With DFT-r2SCAN, we obtain for trigonal Ac2PuO6 (P-3m1) a unit cell volume (Z = 1) of 139.3 Å³ and a volume per atom of 15.48 Å³.
Calculations on trigonal Cd2ZnS3 (P3m1) with CHGNet 0.3.0 (machine-learned potential) yield a cell volume (6 atoms) of 145.1 Å³.
With DFT-HSE06, we obtain for CdHg2Te3 (Cmc21) a volume of the unit cell (Z = 4) of 849.7 Å³.
Calculations on tetragonal Rb2CrF4 (P4/mmm) with DFT-HSE06 yield a unit-cell volume of 153.3 Å³ and a number of atoms in the cell of 7.